r2SCAN+rVV10 run on monoclinic Br8 Ge3 K2 in No. 12 finished: mean Bader charge (K) = 0.85 e, mean Bader charge (Ge) = 1.02 e, mean Bader charge (Br) = -0.60 e
r2SCAN meta-GGA run on trigonal La1 N1 O2 Sc2 in No. 164 finished: mean Bader charge (La) = 1.06 e, mean Bader charge (Sc) = 1.89 e, mean Bader charge (O) = -1.46 e, mean Bader charge (N) = -1.93 e
r2SCAN+rVV10 run on Ca2Ge2Bi in P4/mbm finished: mean Bader charge (Ca) = 1.38 e, mean Bader charge (Ge) = -1.13 e, mean Bader charge (Bi) = -0.49 e
r2SCAN meta-GGA run on VCoPdPt in I-4m2 finished: mean Bader charge (V) = 1.27 e, mean Bader charge (Co) = 0.20 e, mean Bader charge (Pd) = -0.48 e, mean Bader charge (Pt) = -0.98 e
r2SCAN meta-GGA run on tetragonal Al3 Ba1 Zn1 in No. 107 finished: mean Bader charge (Ba) = 1.14 e, mean Bader charge (Zn) = -1.09 e, mean Bader charge (Al) = -0.02 e
r2SCAN meta-GGA run on orthorhombic Cu1 N1 Sc2 in No. 63 finished: mean Bader charge (Sc) = 1.62 e, mean Bader charge (Cu) = -1.28 e, mean Bader charge (N) = -1.95 e
r2SCAN meta-GGA run on monoclinic Pt2 Si2 U1 in No. 12 finished: mean Bader charge (U) = 1.66 e, mean Bader charge (Pt) = -1.24 e, mean Bader charge (Si) = 0.41 e
r2SCAN meta-GGA run on orthorhombic Cr1 N4 Zn3 in No. 31 finished: mean Bader charge (Zn) = 1.17 e, mean Bader charge (Cr) = 1.86 e, mean Bader charge (N) = -1.35 e
r2SCAN meta-GGA run on cubic ordered Hf0.5Zr0.5Ni2 in No. 216 finished: mean Bader charge (Hf) = 1.43 e, mean Bader charge (Zr) = 1.46 e, mean Bader charge (Ni) = -0.72 e
r2SCAN meta-GGA run on tetragonal Ag1 Ca1 Cu1 Ge2 in No. 119 finished: mean Bader charge (Ca) = 1.42 e, mean Bader charge (Cu) = -0.07 e, mean Bader charge (Ag) = -0.33 e, mean Bader charge (Ge) = -0.51 e
r2SCAN meta-GGA run on HfNi15Si4 in P4/mmm finished: mean Bader charge (Hf) = 1.57 e, mean Bader charge (Ni) = -0.22 e, mean Bader charge (Si) = 0.43 e
r2SCAN meta-GGA run on Ti2NbNi2 in P4/mbm finished: mean Bader charge (Ti) = 1.28 e, mean Bader charge (Nb) = 0.16 e, mean Bader charge (Ni) = -1.35 e
r2SCAN meta-GGA run on tetragonal Ag1 N2 P1 in No. 122 finished: mean Bader charge (Ag) = 0.56 e, mean Bader charge (P) = 3.62 e, mean Bader charge (N) = -2.09 e
r2SCAN meta-GGA run on hexagonal Au1 Ca2 P3 Zn2 in No. 194 finished: mean Bader charge (Ca) = 1.46 e, mean Bader charge (Au) = -0.70 e, mean Bader charge (Zn) = 0.63 e, mean Bader charge (P) = -1.16 e
r2SCAN meta-GGA run on hexagonal As1 Mg1 Rh1 in No. 189 finished: mean Bader charge (Mg) = 1.67 e, mean Bader charge (Rh) = -0.62 e, mean Bader charge (As) = -1.04 e
r2SCAN meta-GGA run on tetragonal Cr1 Rh4 in No. 139 finished: mean Bader charge (Cr) = 0.85 e, mean Bader charge (Rh) = -0.21 e
r2SCAN+rVV10 run on monoclinic As1 Hg1 K1 Se3 in No. 11 finished: mean Bader charge (K) = 0.82 e, mean Bader charge (Hg) = 0.35 e, mean Bader charge (As) = 0.65 e, mean Bader charge (Se) = -0.61 e
r2SCAN+rVV10 run on rhombohedral Ce3 Rb3 Se8 Th1 in No. 166 finished: mean Bader charge (Rb) = 0.80 e, mean Bader charge (Ce) = 1.82 e, mean Bader charge (Th) = 2.24 e, mean Bader charge (Se) = -1.27 e
r2SCAN meta-GGA run on orthorhombic Cr1 Fe5 in No. 65 finished: mean Bader charge (Cr) = 0.42 e, mean Bader charge (Fe) = -0.08 e
r2SCAN meta-GGA run on monoclinic P6 Ti1 Y5 in No. 12 finished: mean Bader charge (Y) = 1.82 e, mean Bader charge (Ti) = 1.66 e, mean Bader charge (P) = -1.79 e
r2SCAN meta-GGA run on Sc2MnCo3 in P63/mmc finished: mean Bader charge (Sc) = 1.45 e, mean Bader charge (Mn) = -0.28 e, mean Bader charge (Co) = -0.87 e
r2SCAN meta-GGA run on trigonal O12 Rb2 Te1 W3 in No. 159 finished: mean Bader charge (Rb) = 0.92 e, mean Bader charge (W) = 3.13 e, mean Bader charge (Te) = 2.42 e, mean Bader charge (O) = -1.14 e
r2SCAN meta-GGA run on tetragonal B1 C1 Fe1 Zr1 in No. 129 finished: mean Bader charge (Zr) = 2.02 e, mean Bader charge (Fe) = 0.12 e, mean Bader charge (B) = 0.10 e, mean Bader charge (C) = -2.24 e
r2SCAN meta-GGA run on tetragonal Pt4 Sb1 Sr2 Zn3 in No. 115 finished: mean Bader charge (Sr) = 1.45 e, mean Bader charge (Pt) = -1.10 e, mean Bader charge (Zn) = 0.38 e, mean Bader charge (Sb) = 0.38 e
r2SCAN meta-GGA run on Sc6Se5S in C2/m finished: mean Bader charge (Sc) = 1.57 e, mean Bader charge (Se) = -1.47 e, mean Bader charge (S) = -2.11 e
r2SCAN+rVV10 run on trigonal Ag2 Ce1 Cl9 K3 in No. 164 finished: mean Bader charge (K) = 0.90 e, mean Bader charge (Ag) = 0.67 e, mean Bader charge (Ce) = 2.15 e, mean Bader charge (Cl) = -0.69 e
r2SCAN meta-GGA run on Dy2CdGe2 in P4/mbm finished: mean Bader charge (Dy) = 1.48 e, mean Bader charge (Cd) = -0.38 e, mean Bader charge (Ge) = -1.29 e
r2SCAN meta-GGA run on tetragonal Ag1 Cr2 O8 Y1 in No. 119 finished: mean Bader charge (Ag) = 0.88 e, mean Bader charge (Y) = 2.33 e, mean Bader charge (Cr) = 2.19 e, mean Bader charge (O) = -0.95 e
r2SCAN+rVV10 run on monoclinic Ce1 Cs1 I8 Rb2 in No. 10 finished: mean Bader charge (Cs) = 0.86 e, mean Bader charge (Rb) = 0.83 e, mean Bader charge (Ce) = 1.85 e, mean Bader charge (I) = -0.55 e
r2SCAN+rVV10 run on orthorhombic Ca5 Sb2 Te2 in No. 64 finished: mean Bader charge (Ca) = 1.42 e, mean Bader charge (Sb) = -2.01 e, mean Bader charge (Te) = -1.53 e
r2SCAN meta-GGA run on Sr3MnN3 in P63/m finished: mean Bader charge (Sr) = 1.39 e, mean Bader charge (Mn) = 0.86 e, mean Bader charge (N) = -1.65 e
r2SCAN meta-GGA run on Ba12Rh2Au5 in C2/m finished: mean Bader charge (Ba) = 0.98 e, mean Bader charge (Rh) = -1.77 e, mean Bader charge (Au) = -1.64 e